Q: What does DFT (LDA) give for barium triselenide (BaSe$_{3}$) (space group C2/m)?
A: The cell volume is 223.4 Å³ and the number of atoms in the cell is 8.